Simulation summary

compound	functional	unit cell volume (8 atoms) [Å³]	volume per atom [Å³]
rock-salt SrSe	PBE+D3	247.4	30.92